First-principles data

Within r²SCAN+rVV10, MoSi2(001) on Al4SiC4(10-10) (remark: this method failed a lab check: work of separation) is found to have a work of separation of 2.41 J/m².
Within r²SCAN+rVV10 with HSE06 band edges, a F_{Te} center in ordered GeTe0.5Se0.5 in Pm (remark: further charges may be stable) is found to have a transition level above valence band (+1/-1) of 0.15 eV and a transition level below conduction band (+1/-1) of 0.05 eV.
Within r²SCAN+rVV10, Ti2AlN(0001) on NdAlO3(10-11) is found to have a shortest distance across of 2.04 Å and an interface dipole of 1.63 eV.
MoNb2Ni in Fm-3m was studied in PBEsol, where its lowest optical phonon at the zone centre (negative if imaginary) equals 159.4 cm⁻¹.
BiNbO4 in Cc was studied in r2SCAN, where its energy of formation equals -2.19 eV/atom.
Within HSE06, BaCl5KMn in C2/c is found to have a sizes of the largest moments within atomic spheres (Mn) of 4.35 μB.
Within PBEsol, BiOS in I4/mmm is found to have a lowest optical phonon at the zone centre (negative if imaginary) of 59.95 cm⁻¹.
Al2CS in P-4m2 was studied in PBEsol, where its long-wavelength refractive index (mean over directions) equals 2.649.
Within r2SCAN, La2Zn in I4/mmm is found to have a reflectance (450 nm) of 64 %, a reflectance (550 nm) of 67 %, a reflectance (633 nm) of 61 % and a reflectance (650 nm) of 61 %.
Bi4Mg5Sr in P-3m1 was studied in r²SCAN+rVV10 (remark: without spin-orbit coupling), where its calculated band gap equals 0.57 eV.
Within HSE06 + SOC, p-type carriers in luzonite Ga0.75Al0.25As is found to have a Seebeck coefficient at 900 K (doping 1e+18 per cm³) of 633 μV/K, a Seebeck coefficient at 900 K (doping 1e+19 per cm³) of 436 μV/K, a Seebeck coefficient at 900 K (doping 1e+20 per cm³) of 249 μV/K and a Seebeck coefficient at 900 K (doping 1e+21 per cm³) of 109 μV/K.
BNbNi in C2/m was studied in r2SCAN, where its states at the Fermi level per eV per atom of its element (Nb 4d) equals 0.49, its states at the Fermi level per eV per atom of its element (Ni 3d) equals 0.51 and its states at the Fermi level per eV per atom of its element (B 2p) equals 0.13.
Within r2SCAN, Zr2Ir2BiSb in Pm is found to have an energy above hull of 1 meV/atom, a cohesive energy of 6.02 eV/atom, a density of 11.44 g/cm³ and a formation energy with spin-orbit coupling of -0.909 eV/atom.
BaSr3Zn8 in P3m1 was studied in r2SCAN, where its width of hyperbolic range equals 0.00 eV and its mean interband ε2 from 800 to 2500 nm equals 40.
ZrB12 in Fm-3m was studied in r2SCAN, where its highest phonon frequency equals 1104 cm-1, its mean phonon frequency equals 639 cm-1, its Debye temperature of the mean phonon frequency equals 1225 K, its widest phonon gap equals 54 cm-1, its zero point energy equals 118.8 meV/atom and its isochoric specific heat at 298 K equals 0.740 J/(g K). In experiments on it, the Debye temperature is 300 K (UB12 type, single crystal, Bloch-Grüneisen resistivity fit).
Within HSE06, InLaTe2 in R-3m is found to have a calculated band gap of 0.58 eV.
Ce2S2Te in P-3m1 was studied in r2SCAN, where its volume equals 29.3 Å³/atom.
A (010) slab of HgLiRbTe2 in Pnma was studied in r²SCAN+rVV10, where its surface energy equals 0.36 J/m2.
A V_{S} center in Ge2P2S6 in Pc (site 2a at 0.97 0.23 0.55, in the growth that favours it most) was studied in r²SCAN+rVV10 with HSE06 band edges (remark: further charges may be stable), where its formation energy with Fermi level at valence band top (charge +2) equals 0.52 eV, its formation energy with Fermi level at valence band top (charge +1) equals 0.65 eV, its formation energy with Fermi level at valence band top (charge 0) equals 0.94 eV, its formation energy with Fermi level at valence band top (charge -1) equals 3.27 eV and its formation energy with Fermi level at valence band top (charge -2) equals 5.79 eV.
SSe2Si2Te in Cm was studied in rVV10, where its lowest optical phonon at the zone centre (negative if imaginary) equals 53.39 cm⁻¹.
Within r2SCAN, BCo2 in I4/mcm is found to have a mean on site force constant (Co) of 216 N/m and a mean on site force constant (B) of 148 N/m.
Within r²SCAN+U, CoLiO8Se2 in C2/m is found to have a volume of 11.9 Å³/atom.
Within r²SCAN+rVV10, Br2O15S4 in P1 is found to have a volume of 13.6 Å³/atom.
Within r²SCAN+rVV10, H4I3N in Pnma is found to have an energy above hull of 0.0 meV/atom, a cohesive energy of 2.70 eV/atom, a density of 3.97 g/cm³ and a formation energy with spin-orbit coupling of -0.382 eV/atom. Experimentally, it has a density of 3.749 g/cm³ (orthorhombic) and a formation enthalpy of -216 kJ/mol (orthorhombic).
Ba6Br3IRh2 in C2/m was studied in r²SCAN+rVV10, where its states at Fermi level with spin-orbit coupling equals 0.56 per eV per atom.
C2ErU in R-3m was studied in r2SCAN, where its bulk modulus equals 149 GPa.
AsLa4Te3 in Cmmm was studied in r²SCAN+rVV10, where its elastic constant (C11) equals 102 GPa, its elastic constant (C12) equals 16.6 GPa, its elastic constant (C13) equals 66.9 GPa, its elastic constant (C22) equals 153 GPa, its elastic constant (C23) equals 16.0 GPa and its elastic constant (C33) equals 104 GPa.
Ge2IrY2 in C2/m was studied in r2SCAN, where its mean Bader charge (Y) equals 1.68 e, its mean Bader charge (Ir) equals -1.66 e and its mean Bader charge (Ge) equals -0.85 e.
TaN(10-10) (P-6m2) on InN(11-20) was studied in r²SCAN+rVV10 (remark: this method failed a lab check: work of separation), where its work of separation equals 1.08 J/m².
Within r2SCAN, GeLa2Zn3 in Fmmm is found to have a states at the Fermi level of 0.56 per eV per atom.
AsO6PdSr in P312 was studied in r2SCAN, where its nearest neighbours (As–O) equals 1.83 Å, its nearest neighbours (Pd–O) equals 1.97 Å and its nearest neighbours (Sr–O) equals 2.52 Å.
Within PBEsol, BiCl3FRb in Cm is found to have a static permittivity of 12.2.